{"formula": "Ni2MnSnO6", "sg": "R3", "xc": "r²SCAN+U", "effective density of valence states at 300 K [per cm³]": 8.6e+20, "distance to the next valence band of its spin [eV]": 0.06, "distance to the valence top of the other spin [eV]": 0.10}
{"formula": "RhBi3Te", "sg": "P2_1/m", "xc": "r²SCAN+rVV10", "electrons per atom (filled shells, Te 5s)": 1.9, "band centre from the Fermi level (filled shells, Te 5s) [eV]": -11.06, "electrons per atom (filled shells, Te 5p)": 4.3, "band centre from the Fermi level (filled shells, Te 5p) [eV]": -2.58}
{"formula": "Cu2P", "sg": "Fm-3m", "xc": "r2SCAN", "states at the Fermi level [per eV per atom]": 0.38}
{"formula": "ScOI", "sg": "C2/m", "xc": "r²SCAN+rVV10", "exfoliation energy [meV/Å²]": 13.9, "exfoliation energy [meV/atom]": 32, "layer ionisation energy [eV]": 6.02}
{"formula": "RbTl2VCl6", "sg": "R-3", "xc": "r²SCAN+U+rVV10", "formation energy [eV per atom]": -1.52}
{"formula": "SnNbF7", "sg": "P2_1/m", "case": "holes", "xc": "r²SCAN with spin–orbit coupling", "highest power factor over relaxation time (300 K) [×10¹⁰ W/(m K² s)]": 16, "highest power factor over relaxation time (600 K) [×10¹⁰ W/(m K² s)]": 24, "highest power factor over relaxation time (900 K) [×10¹⁰ W/(m K² s)]": 26}
{"formula": "MoP2O8", "sg": "P21212", "xc": "r2SCAN", "remark": "signs depend on the cell's orientation", "second-harmonic coefficient (d14) [pm/V]": 0.89}
{"formula": "La5Ti4O15", "sg": "P2_1/c", "xc": "r²SCAN+U", "effective density of valence states at 300 K [per cm³]": 5.4e+19, "distance to the next valence band of its spin [eV]": 0.00}
{"formula": "Tl2ReI2Cl4", "sg": "C2/m", "xc": "r²SCAN+rVV10", "energy above hull [meV/atom]": 16, "cohesive energy [eV/atom]": 3.20, "density [g/cm³]": 6.12, "formation energy with spin-orbit coupling [eV/atom]": -0.831}
{"formula": "Zn(10-10) contact to 1L arsenene", "xc": "r²SCAN+rVV10", "change of vacuum level on adding the sheet [eV]": -0.0409}
{"formula": "TaSi2(10-10) deposited on Cu2SiSe3(010)", "xc": "r²SCAN+rVV10", "shortest distance across [Å]": 2.28, "interface dipole [eV]": -1.07}
{"formula": "Y5MgIn3", "sg": "P6_3/mcm", "xc": "r2SCAN", "states at the Fermi level [per eV per atom]": 0.56}
{"formula": "LaSbF8", "sg": "P21/m", "case": "electrons", "xc": "HSE06 with spin–orbit coupling", "highest power factor over relaxation time (300 K) [×10¹⁰ W/(m K² s)]": 4.0, "highest power factor over relaxation time (600 K) [×10¹⁰ W/(m K² s)]": 10, "highest power factor over relaxation time (900 K) [×10¹⁰ W/(m K² s)]": 16}
{"formula": "Ba4Ti11O26 (111)", "sg": "P1", "xc": "r²SCAN+U", "surface energy [J/m²]": 0.92}
{"formula": "Cs2SnGeF2Br4", "sg": "Pm", "xc": "PET-MAD-S 1.6+D3(BJ) (machine-learned potential)", "highest zone-centre vibration of the computed cell [cm⁻¹]": 508.8}
{"formula": "RbAgAuBr6", "sg": "P1", "xc": "r²SCAN+rVV10", "mean Bader basin volume (Rb) [Å³]": 29.6, "mean Bader basin volume (Ag) [Å³]": 21.3, "mean Bader basin volume (Au) [Å³]": 21.5, "mean Bader basin volume (Br) [Å³]": 36.7}
{"formula": "Ba2SiSe4", "sg": "P2_1/m", "case": "T = 300 K", "xc": "r²SCAN+rVV10", "lattice thermal conductivity (a) [W/(m K)]": 0.79, "lattice thermal conductivity (b) [W/(m K)]": 0.88, "lattice thermal conductivity (c) [W/(m K)]": 0.95}
{"formula": "Ba3Zn4Ge2", "sg": "C2/m", "xc": "r2SCAN", "log moment slope with log volume": 1.26, "hydrostatic bulk modulus [GPa]": 39.9}
{"formula": "PdAu2F6", "sg": "P-1", "case": "holes", "xc": "r²SCAN with spin–orbit coupling", "remark": "The undoped crystal's own electrons and holes change the coefficient by 10 μV/K or more up to 10²⁰ per cm³ at 600 K and up to 10²¹ at 900 K, and the second set's often at heavier doping and lower temperature too. Those values, of which some even have their sign reversed, hang on the gap, and on giving electrons and holes the same relaxation time. r2SCAN usually makes a gap too narrow. HSE06 gives these bands a gap of 1.90 eV; The holes are so heavy that they may hop rather than move in bands, which the calculation assumes", "Seebeck coefficient at 600 K (doping 1e+18 per cm³) [μV/K]": -393, "Seebeck coefficient at 600 K (doping 1e+19 per cm³) [μV/K]": -195, "Seebeck coefficient at 600 K (doping 1e+20 per cm³) [μV/K]": 366, "Seebeck coefficient at 600 K (doping 1e+21 per cm³) [μV/K]": 209}
{"formula": "Ba4MnAs4", "sg": "P4_2/nmc", "xc": "r²SCAN+rVV10", "electrons per atom (filled shells, Ba 5p)": 6.0, "band centre from the Fermi level (filled shells, Ba 5p) [eV]": -13.18, "electrons per atom (filled shells, Mn 3d)": 5.5, "band centre from the Fermi level (filled shells, Mn 3d) [eV]": -2.82, "electrons per atom (filled shells, As 4s)": 1.8, "band centre from the Fermi level (filled shells, As 4s) [eV]": -9.52}
{"formula": "Ru2ZrAl", "sg": "P4/mmm", "xc": "r2SCAN", "mean interband ε2 from 800 to 2500 nm": 14}
{"formula": "Na2ZnO2", "sg": "R-3m", "case": "fixed Na2NiO2 cell", "xc": "r²SCAN+rVV10", "density of states within about 0.2 eV of the Fermi level [states/eV per atom]": 0.601}
{"formula": "ZrMnIrGe", "sg": "F-43m", "xc": "SevenNet-l3i5 (machine-learned potential)", "volume [Å³ per atom]": 15.0}
{"formula": "CuAu-I ordered InGaAs2", "sg": "P-4m2", "case": "Si on Ga's site next to Si on In's site, an ordered alloy", "xc": "HSE06", "remark": "Si_Ga–Si_In(+2) can rearrange into a lower defect", "binding energy (positive if they attract) (Si_Ga(+1) + Si_In(+1) → Si_Ga–Si_In(+2)) [eV]": -0.31}
{"formula": "BeZnSi2As4", "sg": "I-42m", "xc": "MACE-MPA-0 (machine-learned potential)", "bulk modulus [GPa]": 76}
{"formula": "In3GaO6", "sg": "Cmc21", "case": "at 12 GPa", "xc": "HSE06", "calculated smallest direct gap [eV]": 2.592}
{"formula": "InP", "case": "uniaxial strain ε = +2.4% along [110]", "xc": "r²SCAN+D3(BJ)-ATM", "energy relative to the unstrained cell [meV/atom]": 4.103, "uniaxial stress, positive in tension [GPa]": 2.133}
{"formula": "Y3NiZn3Ge2", "sg": "P-62m", "xc": "r2SCAN", "interband ε2 (3 eV)": 13, "interband ε2 (5 eV)": 8.1}
{"formula": "cubic perovskite BaSiO3", "sg": "Pm-3m", "xc": "r2SCAN", "density [g/cm³]": 6.51, "energy above competing phases [meV/atom]": 522, "cohesive energy [eV/atom]": 5.77, "expt.": "BaSiO3 (monoclinic): density = 4.4 g/cm³"}
{"formula": "Y5PtGa2", "sg": "Pbam", "xc": "r2SCAN", "colour CIELAB (L*)": 78, "colour CIELAB (a*)": 0.00, "colour CIELAB (b*)": 7, "colour CIELAB (C*)": 7}
{"formula": "delta-GaSe", "case": "I_Se center, 2a (0, 0, 0.36)", "xc": "r²SCAN+rVV10 with HSE06 band edges", "unpaired electrons (charge +1)": 0.00, "unpaired electrons (charge 0)": 1, "unpaired electrons (charge -1)": 0.00}
{"formula": "BiCu3S4", "sg": "I-42m", "xc": "r2SCAN", "nearest neighbours (Cu–S) [Å]": 2.27, "nearest neighbours (Bi–S) [Å]": 2.63}